Crystal  Symmetry  Functional  Bulk modulus [GPa]
Ti3Sr2NaON5  P4/nmm, no. 129  r2SCAN  119
Mn2TmGe2  I4/mmm, no. 139  r2SCAN  87
Hf2Zr6N  P-3m1  r2SCAN  112
Ag3Y2  I4/mmm, no. 139  HSE06  71
GaNiCe  P-62m, no. 189  r2SCAN  101
Lu2GeSe  R-3m, no. 166  PET-OMat-S (machine-learned potential)  67
Co5Ni7  Cmmm  r2SCAN  223
CoIrTi4  P4/mmm, no. 123  PBEsol  177